TiSiO4 (P-421m) | SevenNet-0 (machine-learned potential) | unit cell volume 111.8 Å³ | number of formula units Z 2 | volume per atom 9.317 Å³